Calculated properties

MnCrF$_{5}$ (C2/c), Cd atom occupying a Cr lattice site (Cd$_{Cr}$), x_Cd = 16.7%
functional: vdW-DF2
net μ$_{spin}$ per cell: 44 μ_B
highest spin moment of any atom: 4.480 μ_B

SnGe$_{2}$SiSe$_{8}$ (P2), In atom occupying a Ge lattice site (In$_{Ge}$) (site 2 of 2), on 1 of 8 sublattice sites
functional: BEEF-vdW
remark: doubtful: the moment doesn't fit the electron count, so bands are partly filled on this k-mesh
net μ$_{spin}$ per cell: 0.801 μ_B
highest spin moment of any atom: 0.065 μ_B

ScInGaN$_{3}$ (C2), neutral vacant In site (Va$_{In}$) (site 1 of 2), calculated in a cell of 36 atoms
functional: r2SCAN
net μ$_{spin}$ per cell: 2.936 μ_B
highest spin moment of any atom: 0.422 μ_B

RuI$_{3}$ (P6$_{3}$/mcm), Mn atom occupying a Ru lattice site (Mn$_{Ru}$), on 1 of 6 sublattice sites
functional: HSE06
net μ$_{spin}$ per cell: 1.002 μ_B
highest spin moment of any atom: 4.318 μ_B

Sr$_{2}$CrTaO$_{6}$ (I4/m), In atom occupying a Sr lattice site (In$_{Sr}$), on 1 of 8 sublattice sites
functional: PBEsol
remark: not the ground state
net μ$_{spin}$ per cell: 11 μ_B
highest spin moment of any atom: 2.290 μ_B

Rb$_{2}$LiLuCl$_{6}$ (Fm-3m), Se atom occupying a Cl lattice site (Se$_{Cl}$), x_Se = 8.33%
functional: DD-r2SCANH
net μ$_{spin}$ per cell: 1 μ_B
highest spin moment of any atom: 0.529 μ_B

PtGeS2Se (C2/m), P substituting for S (2-fold site), 8.33% P
functional: Hartree-Fock
net μ$_{spin}$ per cell: 1 μ_B
highest spin moment of any atom: 0.421 μ_B

FeVO4 (Imma), As substituting for O (next to 1 V), 1 in 16
functional: r2SCAN
net μ$_{spin}$ per cell: 3 μ_B
highest spin moment of any atom: 3.900 μ_B

Ga$_{2}$BiSbO$_{8}$ (Cmmm), neutral vacant Ga site (Va$_{Ga}$), calculated in a cell of 48 atoms
functional: PBEsol
remark: doubtful: the moment doesn't fit the electron count, so bands are partly filled on this k-mesh
net μ$_{spin}$ per cell: 2.568 μ_B
highest spin moment of any atom: 0.433 μ_B

Sr$_{3}$Ca$_{3}$As$_{4}$P$_{2}$ (P-62m), neutral vacant P site (Va$_{P}$), calculated in a cell of 36 atoms
functional: rSCAN
net μ$_{spin}$ per cell: 0.999 μ_B
highest spin moment of any atom: 0.049 μ_B